DFT results

DFT (r2SCAN) gives monoclinic Cu2S3Si (Cc) (remark: signs depend on the cell's orientation) a second-harmonic coefficient (d33) of -24.1 pm/V, a second-harmonic coefficient (d32) of -18.1 pm/V, a second-harmonic coefficient (d12) of -15.7 pm/V, a second-harmonic coefficient (d11) of 13.0 pm/V, a second-harmonic coefficient (d13) of -9.04 pm/V and a second-harmonic coefficient (d31) of -7.85 pm/V.

DFT (r2SCAN) gives WMoTe4 (Cmm2) (remark: signs depend on the cell's orientation) a second-harmonic coefficient (d33) of -7.39 pm/V, a second-harmonic coefficient (d32) of -6.70 pm/V and a second-harmonic coefficient (d31) of 6.20 pm/V.

DFT (r2SCAN) predicts that Mg2SnSiAs4 (I-4) (remark: signs depend on the cell's orientation) has a second-harmonic coefficient (d14) of -77.9 pm/V and a second-harmonic coefficient (d31) of -17.7 pm/V.

DFT (r2SCAN) gives barium tritelluride (BaTe3) (P-42_1m) (remark: signs depend on the cell's orientation) a second-harmonic coefficient (d14) of -51.7 pm/V.

DFT (r2SCAN) gives KO12Sb3Zn4 (R3) (remark: signs depend on the cell's orientation) a second-harmonic coefficient (d33) of 1.67 pm/V, a second-harmonic coefficient (d11) of 0.91 pm/V, a second-harmonic coefficient (d31) of -0.88 pm/V and a second-harmonic coefficient (d22) of -0.32 pm/V.

DFT (r2SCAN) predicts that Al2MgSe2Te2 (C2) (remark: signs depend on the cell's orientation) has a second-harmonic coefficient (d16) of 17.5 pm/V, a second-harmonic coefficient (d23) of -15.5 pm/V, a second-harmonic coefficient (d14) of 2.96 pm/V and a second-harmonic coefficient (d22) of 2.58 pm/V.